First-principles data

With r2SCAN, we obtain for monoclinic Bi2Rh [C2/m, #12] a volume of the unit cell (6 atoms) of 149.6 Å³. Calculations on tetragonal Ni2PtFe [P4/mmm, #123] with r2SCAN yield a volume of the unit cell of 49.03 Å³ and a number of atoms in the cell of 4. Calculations on trigonal Hg3SeTe2 [P3m1, #156] with Stillinger-Weber (force field) yield a volume of the unit cell of 190.6 Å³, a number of formula units Z of 1 and a volume per atom of 31.77 Å³. With HSE12s, we obtain for hexagonal MoCo7 [P-6m2, #187] (remark: doubtful: the cell isn't fully relaxed) a volume of the unit cell of 112.9 Å³, a number of atoms in the cell of 8 and a volume per atom of 14.11 Å³. With HSE06, we obtain for TaSi [I41md] a volume of the unit cell (Z = 4) of 134.7 Å³. Calculations on monoclinic Sc2YAl2N5 [C2/m, #12] with PBE yield a volume of the unit cell of 220.5 Å³, a number of atoms in the cell of 20 and a volume per atom of 11.03 Å³. Calculations on C12H17MnN3 [P-1] with r2SCAN+rVV10 yield a volume of the unit cell (66 atoms) of 580.8 Å³ and a volume per atom of 8.800 Å³. With r2SCAN+D4, we obtain for BiCl3 [P63/mmc] a volume of the unit cell (Z = 2) of 266.8 Å³ and a volume per atom of 33.35 Å³.